Calculated properties

When HfAuAl (P-6m2, hexagonal) is calculated with DFT-r2SCAN, the volume of the conventional unit cell is 53.97 Å³ and the number of atoms in the cell is 3.
When SiO2 (I41/amd, tetragonal) is calculated with DFT-r2SCAN, the volume of the conventional unit cell is 102.6 Å³ and the number of atoms in the cell is 12.
We ran DFT-r2SCAN on Sr4Mn2Cr2O11 (I4mm, tetragonal) and found that its volume of the conventional unit cell is 455.2 Å³ and its number of atoms in the cell is 38.
We ran DFT-r2SCAN on Zr8Ge2C7 (P-3m1, trigonal) and found that its volume of the conventional unit cell is 238.9 Å³ and its number of formula units Z is 1.
We ran DFT-r2SCAN on LiFe2Ga4 (P4/mmm) and found that its volume of the conventional unit cell is 99.12 Å³ and its number of formula units Z is 1.
When La2Au3SnGe4 (P-4m2, tetragonal) is calculated with DFT-r2SCAN, the volume of the conventional unit cell (Z = 1) is 221.2 Å³.
We ran DFT-HSE06 on CsRb3P2I10 (Pmm2) and found that its volume of the conventional unit cell (16 atoms) is 753.3 Å³.
When GaAlO3 (R3c, rhombohedral) is calculated with DFT-r2SCAN, the volume of the conventional unit cell (hexagonal axes, Z = 6) is 271.9 Å³.
When Ti2PtN (Cmcm) is calculated with DFT-r2SCAN, the volume of the conventional unit cell (16 atoms) is 202.1 Å³ and the volume per atom is 12.63 Å³.
We ran DFT-PBEsol on B1 NbC and found that its volume of the conventional unit cell is 87.97 Å³ and its number of atoms in the cell is 8.
We ran vdW-DF2 on orthorhombic SmCrO3 and found that its volume of the conventional unit cell (Z = 4) is 243.2 Å³.
We ran DFT-PBE on double perovskite MgBa2TeO6 and found that its volume of the conventional unit cell (Z = 4) is 553.4 Å³.
We ran r2SCAN+U on βII-Li3VO4 and found that its volume of the conventional unit cell (Z = 2) is 167.5 Å³.
We ran r2SCAN+rVV10 on WSe3 (P2, monoclinic) and found that its volume of the conventional unit cell (24 atoms) is 633.1 Å³.
When Pb2HgZnTe4 (Pmm2, orthorhombic) is calculated with N12, the volume of the conventional unit cell is 311.0 Å³ and the number of formula units Z is 1.
When Rb2LaYO4 (P2/m, monoclinic) is calculated with CAM-B3LYP, the volume of the conventional unit cell (8 atoms) is 148.5 Å³.